DFT results

We ran DFT (LDA) on MgCd$_3$Zn$_2$S$_6$ [P3m1] (-2% biaxial strain parallel to (11-20)) and found that its mean electron effective mass is 0.16 m_e.

We ran DFT-r2SCAN on Li2CrO2 [Immm] and found that its mean spins with what they induce (Cr) is 3.76 μB.

We ran r²SCAN with HSE06 band edges on Zr$_{\mathrm{Ga}}$ in hexagonal gallium mononitride (optimal growth conditions for forming the defect) (remark: further charges may be stable) and found that its formation energy with Fermi level in mid gap is 0.73 eV.

We ran r²SCAN+rVV10 on Rb$_2$MnS$_3$ [Cmce] and found that its mean field temperature is 1310 K, its Curie Weiss temperature is 1310 K and its magnon bandwidth is 451 meV.

When PdAuAgIn [I-4m2] (-2.4% biaxial strain parallel to (100)) is calculated with DFT-r2SCAN, the lattice constant c is 7.608 Å, the density is 12.71 g/cm³, the mean distance to the nearest neighbour is 2.796 Å, the shortest distance from Au to its first shell of neighbours is 2.805 Å, the longest distance from Au to its first shell of neighbours is 3.008 Å and the strain normal to the (100) plane is 3.691 %.

We ran DFT-r2SCAN on Pd$_4$Pt$_4$Ga [I4/mmm] and found that its nearest neighbours (Pd–Pd) is 2.71 Å, its nearest neighbours (Pd–Ga) is 2.73 Å and its nearest neighbours (Pt–Ga) is 2.75 Å.

When Li$_3$OsO$_4$ [P2/c] is calculated with DFT-r2SCAN, the electron density of states mass is 14 m_e, the effective density of conduction states at 300 K is 1.3e+21 per cm³, the distance to the next conduction band of its spin is 0.00 eV, the hole mass is 11 m_e, the hole density of states mass is 13 m_e and the effective density of valence states at 300 K is 1.1e+21 per cm³.

When AuSb$_3$S [P2$_1$/m] is calculated with r²SCAN+rVV10, the mean Bader basin volume (Au) is 24.3 Å³, the mean Bader basin volume (Sb) is 25.4 Å³ and the mean Bader basin volume (S) is 24.5 Å³.

When RaSrCuO$_3$ [C2/m] is calculated with r²SCAN+U, the formation energy is -2.21 eV/atom.

When the (100) surface of U2Co2Sn [P4/mbm] (7.2 Å film) is calculated with optPBE-vdW, the work function is 3.35 eV.

We ran DFT-r2SCAN on YScSe3 [Pnma] and found that its mean Bader basin volume (Y) is 15.6 Å³, its mean Bader basin volume (Sc) is 10.5 Å³ and its mean Bader basin volume (Se) is 31.8 Å³.

We ran HSE06+SOC on the Ge/GaP$_{0.125}$As$_{0.875}$ heterojunction (substrate: AlAs(110)) (remark: this method failed a lab check: barrier for electrons) and found that its electron barrier from the first layer into the second is 0.0567 eV.

We ran DFT-HSE06 on a 2D sheet of TlHCl$_2$ [P2$_1$/m] (1 monolayer) and found that its computed band gap is 4.25 eV.

We ran PET-OMat-S (machine-learned potential) on Mg2Zn5STe6 [R3m] and found that its bulk modulus is 40 GPa.

We ran PBEsol+DMFT on MnFe$_3$Co$_2$Pd$_4$ [Pmm2] and found that its computed band gap is 0.00 eV.

When C$_{11}$H$_{16}$BrClNOPt [P-1] is calculated with r²SCAN+rVV10, the energy above hull is 197 meV/atom, the cohesive energy is 4.49 eV/atom, the density is 2.51 g/cm³ and the formation energy with spin-orbit coupling is -0.154 eV/atom.